| Compound | Symmetry | Functional | Remark | Result |
|---|---|---|---|---|
| Fe2YB2 | I4/mmm, tetragonal | PET-OMat-S (machine-learned potential) | - | unit cell volume 122.6 Å³; number of formula units Z 2; volume per atom 12.26 Å³ |
| SnSc3O | Pm-3m, cubic | LDA | - | unit cell volume 81.91 Å³; number of formula units Z 1; volume per atom 16.38 Å³ |
| AlCuSe2 | P4_2/m, tetragonal | r2SCAN+D4 | - | unit cell volume (Z = 2) 201.6 Å³ |
| InGaAsSb | R3m | revPBE | - | unit cell volume (hexagonal axes) 364.6 Å³; number of formula units Z 3 |
| BiCd2 | Fmmm, orthorhombic | MACE-MPA-0 (machine-learned potential) | doubtful: it relaxed to a cell whose proportions differ from the given one's by over 8% | unit cell volume 319.5 Å³; number of formula units Z 4; volume per atom 26.62 Å³ |
| CdEuSi | P6_3/mmc, hexagonal | r²SCAN | - | unit cell volume (6 atoms) 147.1 Å³; volume per atom 24.52 Å³ |
| Fe2Si | P-3m1, trigonal | HSE06 | doubtful | unit cell volume (6 atoms) 70.68 Å³; volume per atom 11.78 Å³ |
| AlInGaAs3 | Cc | PBE | - | unit cell volume 616.1 Å³; number of atoms in the cell 24; volume per atom 25.67 Å³ |
| RbScTiV2O8 | Cm | r2SCAN+U | - | unit cell volume 311.7 Å³; number of atoms in the cell 26 |
| AlGa4P5 | I-4m2, tetragonal | PBEsol | - | unit cell volume 403.2 Å³; number of formula units Z 2 |
| NaTlGeO4 | Pnma | r²SCAN | - | unit cell volume 380.5 Å³; number of formula units Z 4 |
| CuMoTi2 | Fm-3m, cubic | PBEsol | - | unit cell volume (Z = 4) 232.8 Å³ |
| AlIn3N3As | P3m1, trigonal | PBEsol | - | unit cell volume 135.8 Å³; number of formula units Z 1; volume per atom 16.97 Å³ |
| ZnPdLiNaO4 | P2/m, monoclinic | HSEsol | - | unit cell volume 80.37 Å³; number of formula units Z 1 |
| RuLaSi3 | Fmm2, orthorhombic | HISS | - | unit cell volume 354.8 Å³; number of formula units Z 4; volume per atom 17.74 Å³ |
| Al2GaPdLa | Imm2, orthorhombic | r2SCAN+SOC | - | unit cell volume (Z = 2) 202.7 Å³ |